DFT results

At the DFT (r2SCAN) level, V<sub>2</sub>Ni<sub>6</sub>Pt intermetallic (#12) shows a field gradient Vzz (V) of 0.86 ×10²¹ V/m², a field gradient's asymmetry (V) of 0.82, a quadrupole coupling size (V) of 1.08 MHz and a highest NQR line (V) of 0.214 MHz. According to r2SCAN+rVV10, CH<sub>3</sub>KN<sub>2</sub>O (#61) has a field gradient Vzz (K) of -1.76 ×10²¹ V/m², a field gradient's asymmetry (K) of 0.86, a quadrupole coupling size (K) of 2.57 MHz, a highest NQR line (K) of 1.43 MHz, a field gradient Vzz (C) of 2.84 ×10²¹ V/m² and a field gradient's asymmetry (C) of 0.73. At the DFT (r2SCAN) level, WPd<sub>12</sub>Zn<sub>3</sub> intermetallic (#123) shows a field gradient Vzz (W) of 1.90 ×10²¹ V/m² and a field gradient's asymmetry (W) of 0.00. At the DFT (r2SCAN) level, Ir<sub>2</sub>SnGe (iridium tin germanide) (#14) shows a field gradient Vzz (Sn) of 10.3 ×10²¹ V/m², a field gradient's asymmetry (Sn) of 0.95, a field gradient Vzz (Ge) of -6.18 ×10²¹ V/m², a field gradient's asymmetry (Ge) of 0.78, a quadrupole coupling size (Ge) of 29.3 MHz and a highest NQR line (Ge) of 4.63 MHz. At the DFT (r2SCAN) level, Zr<sub>3</sub>TiZn<sub>2</sub> intermetallic (#123) shows a field gradient Vzz (Ti) of 3.01 ×10²¹ V/m², a field gradient's asymmetry (Ti) of 0.00, a quadrupole coupling size (Ti) of 18.0 MHz, a highest NQR line (Ti) of 3.85 MHz, a field gradient Vzz (Zn) of -1.30 ×10²¹ V/m² and a field gradient's asymmetry (Zn) of 0.00. At the DFT (r2SCAN) level, BaZn<sub>2</sub>In intermetallic (#160) shows a field gradient Vzz (Ba) of -6.08 ×10²¹ V/m², a field gradient's asymmetry (Ba) of 0.00, a quadrupole coupling size (Ba) of 34.7 MHz, a highest NQR line (Ba) of 17.3 MHz, a field gradient Vzz (In) of -1.55 ×10²¹ V/m² and a field gradient's asymmetry (In) of 0.00. At the DFT (r2SCAN) level, Mg3CuGa3Ge2 (P-62m) shows a field gradient Vzz (Ge) of -6.57 ×10²¹ V/m², a field gradient's asymmetry (Ge) of 0.00, a quadrupole coupling size (Ge) of 31.2 MHz and a highest NQR line (Ge) of 5.19 MHz. According to DFT (r2SCAN), La<sub>4</sub>PdN (lanthanum palladium nitride) (#15) has a field gradient Vzz (N) of -1.18 ×10²¹ V/m², a field gradient's asymmetry (N) of 0.02, a quadrupole coupling size (N) of 0.582 MHz and a highest NQR line (N) of 0.439 MHz. According to DFT (r2SCAN), CuGaGe13Si17 (Pm) has a field gradient Vzz (Cu) of 7.42 ×10²¹ V/m², a field gradient's asymmetry (Cu) of 0.60, a quadrupole coupling size (Cu) of 39.5 MHz, a highest NQR line (Cu) of 20.9 MHz, a field gradient Vzz (Ga) of 9.56 ×10²¹ V/m² and a field gradient's asymmetry (Ga) of 0.86. At the DFT (r2SCAN) level, ScAuGa intermetallic (#189) shows a field gradient Vzz (Sc) of -1.54 ×10²¹ V/m², a field gradient's asymmetry (Sc) of 0.32, a quadrupole coupling size (Sc) of 8.18 MHz, a highest NQR line (Sc) of 1.73 MHz, a field gradient Vzz (Ga) of -4.22 ×10²¹ V/m² and a field gradient's asymmetry (Ga) of 0.97. At the DFT (r2SCAN) level, Sr2IrCuAl4 (Amm2) shows a field gradient Vzz (Cu) of -1.83 ×10²¹ V/m², a field gradient's asymmetry (Cu) of 0.63, a quadrupole coupling size (Cu) of 9.73 MHz and a highest NQR line (Cu) of 5.18 MHz. At the DFT (r2SCAN) level, Au1 C2 La1 O6 (#15) shows a field gradient Vzz (La) of -15.0 ×10²¹ V/m², a field gradient's asymmetry (La) of 0.60, a quadrupole coupling size (La) of 74.8 MHz, a highest NQR line (La) of 15.4 MHz and a field gradient's asymmetry (C) of 0.32. According to r2SCAN+rVV10, BaSrMgS<sub>3</sub> (barium strontium magnesium sulfide) (#62) has a field gradient Vzz (Ba) of -5.99 ×10²¹ V/m², a field gradient's asymmetry (Ba) of 0.09, a quadrupole coupling size (Ba) of 34.2 MHz, a highest NQR line (Ba) of 17.1 MHz, a field gradient Vzz (Sr) of -3.07 ×10²¹ V/m² and a field gradient's asymmetry (Sr) of 0.95. At the DFT (r2SCAN) level, WMo<sub>2</sub>Fe intermetallic (#65) shows a field gradient Vzz (Fe) of -1.40 ×10²¹ V/m² and a field gradient's asymmetry (Fe) of 0.88. At the DFT (r2SCAN) level, NdPtSi (neodymium platinum silicide) (#109) shows a field gradient Vzz (Si) of 1.65 ×10²¹ V/m² and a field gradient's asymmetry (Si) of 0.40. According to r2SCAN+rVV10, CsYMnTe<sub>3</sub> (cesium yttrium manganese telluride) (#63) has a field gradient Vzz (Mn) of -2.39 ×10²¹ V/m², a field gradient's asymmetry (Mn) of 0.15, a quadrupole coupling size (Mn) of 19.0 MHz and a highest NQR line (Mn) of 5.69 MHz. At the DFT (r2SCAN) level, LaPd<sub>4</sub>In<sub>3</sub> intermetallic (#166) shows a field gradient Vzz (La) of -5.16 ×10²¹ V/m², a field gradient's asymmetry (La) of 0.00, a quadrupole coupling size (La) of 25.7 MHz and a highest NQR line (La) of 5.51 MHz. At the r2SCAN+rVV10 level, C<sub>4</sub>H<sub>9</sub>NO (#14) shows a field gradient Vzz (O) of -13.5 ×10²¹ V/m², a field gradient's asymmetry (O) of 0.54, a quadrupole coupling size (O) of 8.38 MHz, a highest NQR line (O) of 2.39 MHz, a field gradient Vzz (N) of -5.65 ×10²¹ V/m² and a field gradient's asymmetry (N) of 0.35. At the DFT (r2SCAN) level, Ca<sub>6</sub>AgGa<sub>2</sub> intermetallic (#136) shows a field gradient Vzz (Ag) of -2.65 ×10²¹ V/m², a field gradient's asymmetry (Ag) of 0.25, a field gradient Vzz (Ga) of -3.84 ×10²¹ V/m², a field gradient's asymmetry (Ga) of 0.41, a quadrupole coupling size (Ga) of 15.9 MHz and a highest NQR line (Ga) of 8.15 MHz. At the DFT (r2SCAN) level, I1 La1 O9 V2 (#57) shows a field gradient Vzz (La) of 3.98 ×10²¹ V/m², a field gradient's asymmetry (La) of 0.16, a quadrupole coupling size (La) of 19.8 MHz, a highest NQR line (La) of 4.24 MHz, a field gradient Vzz (I) of -53.6 ×10²¹ V/m² and a field gradient's asymmetry (I) of 0.10. At the DFT (r2SCAN) level, ZnGa3Al4 (Imm2) shows a field gradient Vzz (Zn) of 2.73 ×10²¹ V/m², a field gradient's asymmetry (Zn) of 0.85, a quadrupole coupling size (Zn) of 8.05 MHz and a highest NQR line (Zn) of 2.18 MHz. At the DFT (r2SCAN) level, LaTi<sub>2</sub>Zn<sub>9</sub> intermetallic (#166) shows a field gradient Vzz (La) of -1.52 ×10²¹ V/m², a field gradient's asymmetry (La) of 0.00, a quadrupole coupling size (La) of 7.59 MHz, a highest NQR line (La) of 1.63 MHz, a field gradient Vzz (Ti) of -0.17 ×10²¹ V/m² and a field gradient's asymmetry (Ti) of 0.00. According to r2SCAN+rVV10, Tl<sub>2</sub>CeSnTe<sub>4</sub> (thallium cerium tin telluride) (#10) has a field gradient Vzz (Sn) of 3.67 ×10²¹ V/m² and a field gradient's asymmetry (Sn) of 0.24. According to r2SCAN+rVV10, HgCdTe<sub>2</sub> (mercury cadmium telluride) (#62) has a field gradient Vzz (Cd) of 13.1 ×10²¹ V/m² and a field gradient's asymmetry (Cd) of 0.32.